A tin-on-arsenic substitution in TaRuAs (F-43m, cubic) (under the most favorable growth conditions for the defect) was studied in r2SCAN with HSE06 band edges, where its E_form (EF at midgap) equals 0.67 eV. Fm-3m Ir(111) on R3m MoS2(0001) was studied in r2SCAN+rVV10 with HSE06 band edges (remark: this method failed a lab check: a barrier's change between two metals on one substrate), where its n-type barrier height equals 0.626 eV and its p-type barrier height equals 0.784 eV. Within r2SCAN, Sc3Rh2Ge4 (C2/m) is found to have an average interband ε₂ between 800 and 2500 nm of 33. NaSi3BO8 (P-1) (at 600 K) was studied in r2SCAN, where its median mean free path of heat carriers equals 6.8 nm, its median group speed of heat-conducting phonon modes equals 3.2 km s⁻¹ and its median lifetime of heat-carrying phonons equals 2.0 ps. Within r2SCAN, the (110) surface of LiSr2Fe2N3 (C2/c) (ending in FeN over Sr) is found to have a local magnetic moment of the topmost Fe atoms of 2.59 μB. K2Na2Sm4Ta2O13 (C2/c, monoclinic) was studied in r2SCAN shifted to the HSE06 gap, where its static index of refraction (electronic only) equals 1.86, its electronic contribution to the dielectric constant equals 3.47, its index of refraction n for 589 nm light equals 1.89, its long-wavelength birefringence equals 0.010, its Δn(589 nm) equals 0.012 and its Vd equals 42. Within HSE06 + SOC, holes in NaMgF3 (Pnma) (remark: The holes are so heavy that they may hop rather than move in bands, which the calculation assumes) is found to have a Seebeck coefficient S at T = 900 K and doping concentration 1e+18 cm⁻³ of 976 μV K⁻¹, a Seebeck coefficient S at T = 900 K and doping concentration 1e+19 cm⁻³ of 778 μV K⁻¹, a Seebeck coefficient S at T = 900 K and doping concentration 1e+20 cm⁻³ of 580 μV K⁻¹ and a Seebeck coefficient S at T = 900 K and doping concentration 1e+21 cm⁻³ of 382 μV K⁻¹. Within r2SCAN, MoPt on amorphous ZrO2 (remark: a learned potential made the glass) is found to have a vacuum work function of the electrode cleaved from the insulator of 4.387 eV and an unrelaxed W_sep of 2.645 J/m2. AgMgRhF6 (P-31c, trigonal) (for T = 300 K) was studied in r2SCAN, where its frequency at which the normalised accumulated lattice thermal conductivity for 100 nm crystallites reaches 50% equals 55 1/cm and its frequency at which the normalised accumulated lattice thermal conductivity for 100 nm crystallites reaches 90% equals 218 1/cm. Within PBEsol, Mg2PbO4 (C2/m, monoclinic) is found to have a static dielectric constant of 14.4. W0.5Nb0.32Ni0.18 metallic glass was studied in r2SCAN (remark: a learned potential made the glass; some cells are partly ordered; this method failed its lab check), where its overall thermal conductivity λ at room temperature equals 6.25 W m-1 K-1, its electron thermal conductivity at room temperature equals 5.66 W m-1 K-1 and its phonon thermal conductivity at room temperature equals 0.60 W m-1 K-1. RbNaYF5 (C2/c) was studied in r2SCAN, where its average volume of rubidium atoms by Bader partitioning equals 28.0 Å^3, its average volume of sodium atoms by Bader partitioning equals 9.2 Å^3, its average volume of yttrium atoms by Bader partitioning equals 12.4 Å^3 and its average volume of fluorine atoms by Bader partitioning equals 19.5 Å^3. Mobile electrons in AgMg2InSe4 (I-42m, tetragonal) was studied in r2SCAN + SOC, where its highest power factor normalised by the relaxation time at room temperature equals 1.7 ×10¹⁰ W/(m K² s), its highest power factor normalised by the relaxation time at 600 K equals 4.5 ×10¹⁰ W/(m K² s) and its highest power factor normalised by the relaxation time at 900 K equals 8.0 ×10¹⁰ W/(m K² s). Pd2AuBi (Fm-3m, cubic) was studied in r2SCAN, where its modulus of rigidity (G) equals 22.1 GPa, its Young's modulus E equals 62.9 GPa, its Poisson's ratio σ equals 0.42, its mass density equals 14.1 g/cm3, its modulus of hydrostatic compression equals 132 GPa and its universal elastic anisotropy index equals 3.8. Within r2SCAN, PaVCo2H6 (R-3m, rhombohedral) is found to have a shortest Co–H distance of 1.62 angstrom, a shortest V–H distance of 1.86 angstrom and a shortest Pa–H distance of 2.37 angstrom. Hg2ZnSeTe2 (Imm2, orthorhombic) (uniaxial strain ∥ [100]: -3.6%) was studied in r2SCAN, where its lowest optical phonon frequency at Γ (imaginary shown as negative) equals 11.44 1/cm.